First-principles data

Task: estimate the SevenNet-l3i5 (machine-learned potential) result for Ca2 Ge1 S4 Sn1 in P2/m.
Answer: unit-cell volume 188.9 Å³, number of formula units Z 1 and volume per atom 23.61 Å³

Task: estimate the LDA result for In1 Mn1 in P4/mmm.
Answer: unit cell volume (Z = 1) 32.14 Å³

Task: estimate the optB86b-vdW result for Ga1 Hf1 Se1 in P4/nmm.
Answer: cell volume (6 atoms) 112.3 Å³

Task: estimate the GGA-PBE result for B2 RhAl.
Answer: cell volume (2 atoms) 27.26 Å³